AgAuPt8 (P2/m) | SevenNet-0 (machine-learned potential) | volume: 16.1 Å³/atom
CuFe3 (P63/mmc) | DFT (LDA) | volume: 10.2 Å³/atom